Computed values

Al2 Ti1 (No. 63), lattice fixed to that of MoAl2 by PBEsol+DMFT -> electronic heat capacity coefficient γ 4.656 mJ/(mol K²)
Cu1 O4 Sr1(001) surface (No. 2), film thickness 6.1 Å by PBEsol+DMFT -> electronic heat capacity coefficient γ 16.668 mJ/(mol K²)